Ta4Pt (C2/m); RPA@r²SCAN; formation enthalpy: -0.21 eV per atom
GeAs2Se4 (R-3m); r²SCAN+rVV10; elastic constant C11: 117 GPa; elastic constant C12: 31.6 GPa; elastic constant C13: 22.8 GPa; elastic constant C33: 47.5 GPa; elastic constant C44: 25.0 GPa; elastic constant C14: 10.3 GPa
BaPd4In6 (I-42m, no. 121); r²SCAN; Fermi-level DOS projected onto Ba 5d orbitals (per eV per Ba atom): 0.71; Fermi-level DOS projected onto Pd 4d orbitals (per eV per Pd atom): 0.21; Fermi-level DOS projected onto In 5s orbitals (per eV per In atom): 0.068; Fermi-level DOS projected onto In 5p orbitals (per eV per In atom): 0.64
Sr4CaSi3 (I4/mcm, no. 140); r²SCAN; per-atom electron population of the occupied Si(3p) states: 4.1; silicon 3p band centre (filled states only, Fermi level at zero): -1.14 eV
BaIr3Sn2 (P6/mmm, no. 191); r²SCAN; DOS at E_F with SOC: 0.35 per eV per atom
Ce2TaIr4Si3 (P-4m2, no. 115); r²SCAN; mean Bader charge on cerium atoms: 1.59 e; mean Bader charge on tantalum atoms: 1.31 e; mean Bader charge on iridium atoms: -1.67 e; mean Bader charge on silicon atoms: 0.72 e
Al3NTe3 (P4/m); r²SCAN+rVV10; computed E_g^dir: 2.51 eV
Cs2LiVI6 (P-3m1), +2% uniaxial strain along [0001]; r²SCAN; average transverse strain: -0.171 %
Ca2Ag3Au2 (C2/m, no. 12); r²SCAN; (ρλ)_max (worst transport axis): 17.9 ×10⁻¹⁶ Ω m²
Rh5SnP (P4/mmm, no. 123); r²SCAN; per-atom electron population of the occupied P(3p) states: 3.4; phosphorus 3p band centre (filled states only, Fermi level at zero): -5.48 eV
YSc2InN4 (Pmm2, no. 25), (010) biaxial strain, ε = -1%; GGA-PBEsol; elastic strain energy: 3.218 meV per atom; direction-averaged in-plane stress σ_ip (positive for tension): -4.099 GPa
ScBi2SbS6 (P1, no. 1), ε = +2.4% along [001], all other strain components zero; PET-OMAD-S (machine-learned potential); elastic strain energy: 3.063 meV per atom; tension-positive uniaxial stress: 1.591 GPa
Sm2O3 (P-3m1), at 300 K; r²SCAN; cubic force at classical thermal amplitudes (% of harmonic): 15; four-phonon scattering as a percentage of all scattering of heat-carrying phonons: 13; coherence contribution to lattice thermal conductivity in percent: 5
Ag3SbSe2S2 (C2, no. 5), Sr substituting for Ag (Sr_Ag), 2a (0, 0, 0); HSE (remark: further charges may be stable); (0/+) thermodynamic transition level above the valence band edge: 1.06 eV; (0/+) thermodynamic transition level below the conduction band edge: 0.02 eV
TiS2 (Pa-3, no. 205); HSE06+D3(BJ); computed bandgap energy: 0.00 eV; vs measured: TiS2 (P-3m1): band gap = 0.2 eV (approximate, degenerate semiconductor)
SrBr2 (R-3m, no. 166); r²SCAN+D3(BJ); G_Hill: 6.94 GPa; isotropic Young's modulus in the Voigt–Reuss–Hill (VRH) scheme: 17.99 GPa; second-order elastic constant C11: 33.64 GPa; second-order elastic constant C12: 11.47 GPa; second-order elastic constant C13: 10.97 GPa
Ta2Ir2AlSb (I-42d, no. 122); PET-MAD-S 1.6 (machine-learned potential); K_0: 173 GPa
Y6Pt2Al (Immm, no. 71); r²SCAN; computed energy gap including spin-orbit interaction: 0.00 eV
C15H14N4O5 (P-1, no. 2); r²SCAN+rVV10; effective mass of holes in a direction inclined at 19° to [111]: 3.2 m_0; hole effective mass at 12° from the c axis: 9.4 m_0
K40Cu7GaO16Se8 (Imm2, no. 44); HSE; computed energy gap including spin-orbit interaction: 1.94 eV; theoretical density: 2.48 g/cm³; E_hull (compound itself excluded from the hull): 18 meV per atom
HfTi7MnB18 (R3m, no. 160), double counting: following, bands: r2scan, kelvin: 600; r²SCAN+DMFT at 600 K; magnetic-ion contribution to the states at the poorer edge of the DMFT gap (0 if there is no gap or a wide band sets it): 0.00 %
AlO glass (atomic ratio Al:O = 40:60), Pd substituting for Al (Pd_Al), site average; HSE (remark: this method missed its lab check; a learned potential made the glass); E_t − E_V, vertical transition +1 → 0: 2.65 eV; vertical defect level below E_c, charge state +1 to 0: 2.82 eV; E_t − E_V, vertical transition 0 → +1: -0.05 eV; vertical defect level below E_c, charge state 0 to +1: 5.53 eV; E_t − E_V, vertical transition 0 → -1: 3.81 eV; vertical defect level below E_c, charge state 0 to -1: 1.65 eV
MnVSe3F (P3m1, no. 156); r²SCAN+rVV10; theoretical density: 5.26 g/cm³; E_hull (compound itself excluded from the hull): 47 meV per atom; cohesive energy: 4.21 eV per atom; Fermi-level density of states: 0.37 per eV per atom
La3Mo2O10 (P1, no. 1); r²SCAN+U; lowest optic-mode frequency ω_opt,min: 87 1/cm
Al4C2SeS (I-4, no. 82), B substituting for C (B_C), Wyckoff position 2c at (0, 0.5, 0.25), growth conditions giving the defect its lowest formation energy; r²SCAN with HSE06 band edges; ΔE_f(q = +2) with the Fermi energy at the VBM: 1.16 eV; ΔE_f(q = +1) with the Fermi energy at the VBM: 1.31 eV; ΔE_f(q = 0) with the Fermi energy at the VBM: 1.99 eV; ΔE_f(q = -1) with the Fermi energy at the VBM: 3.38 eV
V2GaC (P63/mmc, no. 194), +3.6% uniaxial deformation along [11-20]; r²SCAN; softest optical mode frequency at q = 0 (negative if unstable): 98.94 1/cm
NaTaN2 (Fd-3m); HSE; computed bandgap energy: 0.96 eV
MgZnTe2 (P-4m2, no. 115), hole carriers; HSE06+SOC; maximum power factor divided by relaxation time at 300 K: 6.8 ×10¹⁰ W/(m K² s); maximum power factor divided by relaxation time at 600 K: 19 ×10¹⁰ W/(m K² s); maximum power factor divided by relaxation time at 900 K: 36 ×10¹⁰ W/(m K² s)
SnAs3 (Pmm2, no. 25); r²SCAN; cell volume per atom: 23.3 Å³ per atom
anatase TiO2, missing O atom next to a missing Ti atom (v_O–v_Ti); r²SCAN; metastable (2-/-) thermodynamic transition level above the valence band edge: 0.37 eV
MgZrRhIn (F-43m, no. 216); r²SCAN; K_0: 124 GPa
Y5Sc4Pd4 (I4/m); r²SCAN; maximum local spin magnetic moment μ_spin within a sphere: 0.13 μ_B